Calculated properties

Formula & Space group & Functional & Middle principal plasma frequency normalised by the highest \\
\hline
Cu$_8$KSe$_8$ & No. 139 & r2SCAN+rVV10 & 1 \\